At the AK13 level, aluminium monosulfide (space group Cmcm, no. 63) (with the lattice vectors of GaS) shows a directionally averaged hole effective mass (harmonic mean) of 0.895 m₀. According to DFT (r2SCAN), BaAg2SnTe3Se (space group P1, no. 1) has a directionally averaged hole effective mass (harmonic mean) of 0.463 m₀.